Simulation summary

Within MS-B86bl, MgAl5 (P1) is found to have a cell volume V of 105.6 Å³, a number of atoms in the cell of 6 and a volume per atom of 17.61 Å³. Within HSEsol, Cu8Be15Ga8SnTe32 (P-4) is found to have a cell volume (64 atoms) of 1587 Å³ and a volume per atom of 24.79 Å³. the Mo-Rh compound MoRh (P4/mmm) was studied in DFT-PBEsol, where its unit-cell volume (2 atoms) equals 28.50 Å³. Within DFT-PBEsol, Ca2GaIn (Amm2) is found to have a conventional cell volume (8 atoms) of 214.4 Å³. VW2Si3Ge3 (Cm) was studied in DFT-PBE, where its volume of the unit cell (Z = 2) equals 257.8 Å³ and its volume per atom equals 14.32 Å³. Within DFT-PBE, B2 Mo0.5W0.5 is found to have a volume of the unit cell of 31.83 Å³ and a number of atoms in the cell of 2. Within DFT-r2SCAN, Y5HfN6 (yttrium hafnium nitride) (C2/m) is found to have a cell volume (24 atoms) of 336.0 Å³. WTi3Si4 (tungsten titanium silicide) (Pm) was studied in DFT-PBE, where its volume of the unit cell (Z = 1) equals 117.5 Å³. Within DFT-PBEsol, K2PtC2 (potassium platinum carbide) (P-3m1) is found to have a unit cell volume of 115.9 Å³ and a number of atoms in the cell of 5. Within PBEsol+D3(BJ), GaAl2P3 (gallium aluminum phosphide) (P3m1) is found to have a volume of the conventional unit cell of 120.5 Å³ and a number of atoms in the cell of 6. Within DFT-r2SCAN, La2O3 (P63mc) is found to have a unit cell volume (10 atoms) of 166.7 Å³. Within DFT-PBEsol, the Ba-Cd-Pt-In compound BaCdPt2In (F222) (remark: doubtful: it relaxed to a cell whose proportions differ from the given one's by over 8%) is found to have a volume of the unit cell of 465.7 Å³ and a number of atoms in the cell of 20. SrCa3Hg2Ge2 (strontium calcium mercury germanide) (P-4m2) was studied in MACE-MPA-0 (machine-learned potential), where its unit cell volume (8 atoms) equals 214.9 Å³. TaRu2Co (P4/mmm) was studied in DFT-PBEsol, where its volume of the unit cell (Z = 1) equals 53.81 Å³. Within r²SCAN+rVV10, TiMn2S6 (titanium manganese sulfide) (C2/m) is found to have a cell volume of 341.0 Å³ and a number of formula units Z of 2. titanium triselenide (Cmcm) was studied in r²SCAN+D3(BJ), where its unit cell volume (Z = 4) equals 349.6 Å³. Within DFT-r2SCAN, Mn5Ga2B2 (manganese gallium boride) (Cmce) is found to have a volume of the unit cell of 413.6 Å³, a number of atoms in the cell of 36 and a volume per atom of 11.49 Å³. Within GFN1-xTB (tight binding), Sn2Ge7Si (Imm2) is found to have a unit cell volume of 508.0 Å³ and a number of formula units Z of 2. Within DFT-PBEsol, wurtzite mercury(II) sulfide is found to have a cell volume (4 atoms) of 101.9 Å³. Ni2Pt2H (nickel platinum hydride) (R-3m) was studied in DFT-r2SCAN, where its volume of the unit cell (hexagonal axes, Z = 3) equals 163.5 Å³. Within r²SCAN+U+rVV10, ordered CrBr1.5Cl1.5 (R3) is found to have a cell volume V (hexagonal axes) of 587.5 Å³ and a number of atoms in the cell of 24. the Ca-Cd-Sn compound Ca3CdSn2 (P4/mmm) was studied in DFT-PBEsol, where its unit cell volume equals 162.2 Å³, its number of formula units Z equals 1 and its volume per atom equals 27.04 Å³. the Ag-Au-Cu compound Ag7Au2Cu6 (R3) was studied in DFT-PBEsol, where its unit cell volume (hexagonal axes) equals 719.1 Å³ and its number of atoms in the cell equals 45. TiPtO4 (titanium platinum oxide) (I4_1md) was studied in DFT-PBEsol, where its volume of the conventional unit cell (24 atoms) equals 255.0 Å³ and its volume per atom equals 10.62 Å³. the Cd-Zr-Cu compound CdZrCu4 (F-43m) was studied in mBEEF, where its unit cell volume equals 341.2 Å³, its number of atoms in the cell equals 24 and its volume per atom equals 14.22 Å³. calcium hexaluminate (P6_3/mmc) was studied in DFT-r2SCAN, where its volume of the conventional unit cell (64 atoms) equals 584.3 Å³. the Ag-Al compound Ag3Al4 (C2/m) was studied in EAM (force field) (remark: doubtful: it relaxed to a cell whose proportions differ from the given one's by over 8%), where its cell volume equals 233.3 Å³ and its number of formula units Z equals 2. MgYAlGe2 (magnesium yttrium aluminum germanide) (P3m1) was studied in DFT-PBEsol, where its volume of the conventional unit cell equals 106.5 Å³ and its number of formula units Z equals 1. Within PET-OMat-S (machine-learned potential), CoPdSi (cobalt palladium silicide) (F-43m) is found to have a unit cell volume of 166.8 Å³ and a number of formula units Z of 4. dilithium oxide (Fm-3m) was studied in rigid-ion Morse (force field), where its volume of the conventional unit cell (12 atoms) equals 98.82 Å³. Within r²SCAN+D3(BJ), VTeCl (C2/m) is found to have a cell volume of 262.7 Å³ and a number of atoms in the cell of 12. tin(II) oxide (I4/m) was studied in r²SCAN+rVV10, where its unit cell volume equals 339.9 Å³ and its number of formula units Z equals 8.